| Compound | Symmetry | Theory | Remark | Result |
|---|---|---|---|---|
| PN₂H | Cc | r²SCAN+rVV10 | - | unit cell volume 151.2 Å³; number of formula units Z 4; volume per atom 9.450 Å³ |
| Tl₅CdLi₆ | Immm | r²SCAN | - | unit cell volume 479.0 Å³; number of formula units Z 2 |
| AlGaY₄As₆ | P3m1 | r²SCAN | - | volume of the conventional unit cell 359.4 Å³; number of formula units Z 1 |
| HgTe | F-43m | PBEsol | - | cell volume V (8 atoms) 275.9 Å³ |
| CoAs₂O₆ | P3̄1m | SevenNet-l3i5 (machine-learned potential) | not the ground state | volume of the unit cell (Z = 1) 92.97 Å³ |
| alpha-Mg₃Sb₂ | - | r²SCAN | - | cell volume V (Z = 1) 130.9 Å³ |
| TiGeSi₂N₄O₂ | P1 | MACE-MPA-0+D3(BJ) (machine-learned potential) | - | cell volume (Z = 1) 131.2 Å³ |
| MgCeRu2P2 | P-3m1 | PBEsol | - | unit cell volume (Z = 1) 96.22 Å³ |
| LiFeF3 | Fddd | r²SCAN+U | - | unit cell volume (80 atoms) 942.4 Å³ |
| NiAs-type MoN | - | rev-vdW-DF2 | - | cell volume V 39.81 Å³; number of atoms in the cell 4 |
| Sn₂Zn₃RhLa₃ | P6̄2m | r²SCAN | - | cell volume V (9 atoms) 217.3 Å³ |
| Al₃Ni | Cmmm | PBE | - | volume of the unit cell (8 atoms) 114.0 Å³ |
| beta-V2N | P-31m | GFN1-xTB (tight binding) | - | volume of the unit cell 93.22 Å³; number of formula units Z 3 |
| Bi5SbSe2Te7 | Cm | r²SCAN+D3(BJ) | - | unit cell volume (30 atoms) 999.5 Å³ |
| AgSrO₂ | C2/m | HSE06 | - | volume of the unit cell 248.6 Å³; number of formula units Z 4 |
| Hf2CN | R-3m | MACE-MPA-0 (machine-learned potential) | - | unit cell volume (hexagonal axes, Z = 6) 290.2 Å³ |